Within r2SCAN+U, Fe3 H6 K1 O14 S2 (R-3m, #166) is found to have a relative change in cell parameter a (%) for a relative volume change of 1% of 0.18 and a percent expansion of the c axis for 1% volume expansion of 0.64.
Cl6 Cu1 Ni1 Rb2 (P-3m1, #164) was studied in TM (remark: doubtful: it includes the strain energy of another functional's geometry), where its ΔEf equals -1.3 eV atom⁻¹.
Within r2SCAN+rVV10, a film of LaNi2(111) (Fd-3m) on TiC(100) (Fm-3m) is found to have a work of interfacial separation of 2.39 J/m2, a shortest distance across the interface of 1.89 Å and a Φ(LaNi2) − Φ(TiC) of -1.56 eV.
Sr2InTaO6 (P21/c) (at 300 K) was studied in r2SCAN, where its phonon thermal conductivity in the a direction inside one 100 nm grain equals 3.0 W/m·K, its κL ∥ b (within one 100 nm grain) equals 3.0 W/m·K and its lattice contribution to the thermal conductivity along c within one grain of size 100 nm equals 3.1 W/m·K.
In1 La2 Rb3 S6 (C2/m, #12) was studied in HSE06, where its calculated band-gap energy equals 3.0 eV.
Tl2Nb3Cl9 (C2/m) was studied in r2SCAN+rVV10, where its magnetization M equals 0.0 μ_B/atom.
Ag1 Al2 Cu1 S4 (I-4, #82) was studied in r2SCAN, where its harmonic average of the effective mass of holes over crystal directions equals 1.103 m_0.
Dy1 I6 Tb1 (C2, #5) was studied in r2SCAN+rVV10 (remark: 4f levels left out), where its formation energy relative to the convex hull equals 3 meV per atom, its ρ equals 5.29 g/cm³ and its formation energy E_f calculated with spin–orbit coupling (SOC) equals -1.593 eV atom⁻¹.
B15 Bi2 K7 O30 Sr1 (R32, #155) was studied in r2SCAN, where its Bi quadrupolar coupling magnitude equals 29.3 MHz and its highest NQR transition frequency for Bi equals 4.89 MHz.
Within r2SCAN shifted to the HSE06 gap, F1 Gd1 O3 S1 (P21/m, #11) is found to have an index of refraction at 589 nm approximately perpendicular to the bc-plane of 1.54, a refractive index at 589 nm for light polarized along b of 1.63 and a principal refractive index at 589 nm (axis inclined 6° to c) of 1.67.
Within r2SCAN+rVV10, As1 Ge1 Te2 Y4 (P2/m, #10) is found to have an elastic stiffness C44 of 59.4 GPa, an elastic stiffness C55 of 59.4 GPa, an elastic stiffness C66 of 48.6 GPa, an elastic stiffness C15 of -19.6 GPa, an elastic stiffness C25 of 19.3 GPa and an elastic stiffness C35 of -0.3 GPa.
Ag1 Al1 La1 (Imm2, #44) was studied in r2SCAN, where its compression modulus equals 63 GPa.
Within r2SCAN, BaCaSi (Pnma) is found to have a relative change in cell parameter a (%) for a relative volume change of 1% of 0.32, a percentage b-axis strain at 1% volumetric strain of 0.30 and a percent expansion of the c axis for 1% volume expansion of 0.38.
Cr1 Hf1 N2 (I41/amd, #141) was studied in r2SCAN, where its local magnetic moment on Cr equals 2.61 μB and its local magnetic moment on Hf equals -0.07 μB.
Within r2SCAN+rVV10, a film of Ca3BiN(100) (Pm-3m) on ScAlN2(010) (Pmc21) [wurtzite (10-10)], coincidence cell 3 is found to have a work of interfacial separation of 1.71 J/m2, a shortest distance across the interface of 2.14 Å and an interface dipole (ID) of -0.293 eV.
Within Boltzmann equation in PET-MAD, on a structure that the potential relaxed and DFT didn't, Bi4Cu2O9 (P-421c) (temperature: 300) is found to have a mean lattice thermal conductivity κL at 300 K (BTE, machine learning potential) of 1.10 W/m·K, a BTE-calculated κ_latt in the direction of easiest heat flow at 300 K (ML interatomic potential) of 1.21 W/m·K, a MLIP-BTE phonon thermal conductivity at 300 K, minimised over all directions of 0.88 W/m·K, a ratio of largest to smallest principal lattice thermal conductivity at 300 K from the phonon Boltzmann equation with a machine-learnt potential of 1.37, a mean lattice contribution to the thermal conductivity at 300 K with all elements monoisotopic (Boltzmann equation, machine-learnt potential) of 1.10 W/m·K and a mean ratio of phonon linewidth to phonon frequency at 300 K from the Boltzmann equation with MLIP force constants of 7.33 %.